Computed values

We ran r²SCAN+rVV10 on K5Se3 (I4/m) and found that its E_form is -1.26 eV/atom.
We ran DFT (r2SCAN) on tetragonal Ba-Au-Zn-Ga compound BaAu2ZnGa (No. 119) and found that its E_form is -0.58 eV/atom.
When orthorhombic YS2 (yttrium disulfide) (No. 62) is calculated with DFT (r2SCAN), the E_form is -1.98 eV/atom.
We ran r²SCAN+rVV10 on CeBiCl6 (C2/m) and found that its E_form is -1.91 eV/atom.
We ran hybrid DFT (HSE06) on orthorhombic Al3BP4 (No. 38) and found that its E_form is -0.47 eV/atom.
Experimentally, CoP3 (Im-3) has a formation enthalpy of -48.9 kcal/mol (298 K). We ran r²SCANh on skutterudite cobalt triphosphide and found that its E_form is -0.48 eV/atom.
When Y2AlGe6 (C2/m) is calculated with DFT (r2SCAN), the E_form is -0.43 eV/atom.
We ran r²SCAN+U on Ba2Fe2O5 (Cccm) and found that its E_form is -2.34 eV/atom.